Simulation summary

InAg3 (I4/mmm) by PBE => conventional cell volume 151.9 Å³, number of formula units Z 2
Ti2Nb2MoNi (P4mm) by PBEsol => unit cell volume (Z = 1) 92.54 Å³, volume per atom 15.42 Å³